DFT results

compound & functional & remark & energy of CH4's fragments side by side in r2SCAN [eV] \\
\hline
CsCl-type GdRh(110) surface & r2SCAN & on (110), next to Gd and Rh & -0.86 \\